DFT results

| crystal | symmetry | theory | remark | result |
|---|---|---|---|---|
| Ge5Si3 | P3m1 | GFN1-xTB (tight binding) | - | conventional cell volume 187.6 Å³; number of atoms in the cell 8 |
| In3PAsSb | C2221 | PET-OMAD-S (machine-learned potential) | - | conventional cell volume (24 atoms) 698.9 Å³; volume per atom 29.12 Å³ |
| InAl2C | R-3m | MACE-MPA-0 (machine-learned potential) | - | conventional cell volume (hexagonal axes, 12 atoms) 194.2 Å³ |
| RbH2AsO4 | Fdd2 | DFT-r2SCAN | - | conventional cell volume (Z = 8) 917.1 Å³ |
| BAlP2 | P-4m2 | DFT (LDA) | - | conventional cell volume (4 atoms) 62.40 Å³ |
| CeZr6O14 | Pmm2 | r2SCANh | - | conventional cell volume (Z = 2) 483.0 Å³ |
| NiVF6 | R-3 | DFT-PBEsol | not the ground state | conventional cell volume (hexagonal axes) 284.4 Å³; number of formula units Z 3 |
| CsSrPuBr6 | P-31c | r2SCAN+rVV10 | - | conventional cell volume 761.0 Å³; number of formula units Z 2 |
| ZrNbC2 | P4/mmm | MACE-MPA-0 (machine-learned potential) | - | conventional cell volume 48.92 Å³; number of atoms in the cell 4; volume per atom 12.23 Å³ |
| ditin trioxide | P21/c | MACE-MPA-0 (machine-learned potential) | - | conventional cell volume (20 atoms) 291.3 Å³ |
| Sb9Se4S2 | P-1 | DFT-r2SCAN | - | conventional cell volume (Z = 1) 435.3 Å³ |
| TiCuGa2 | P4/mmm | DFT-HSE06 | - | conventional cell volume 57.76 Å³; number of formula units Z 1 |
| AuAlSeTe | I212121 | PET-MAD-S 1.6 (machine-learned potential) | - | conventional cell volume (Z = 4) 436.6 Å³ |
| HfSn15O32 | Fmmm | r2SCANh | - | conventional cell volume 2302 Å³; number of formula units Z 4 |
| Ti5Ni3 | Im-3m | mBEEF | - | conventional cell volume 223.2 Å³; number of formula units Z 2 |
| rock-salt aluminium antimonide | Fm-3m | DFT-PBEsol | - | conventional cell volume 185.3 Å³; number of formula units Z 4 |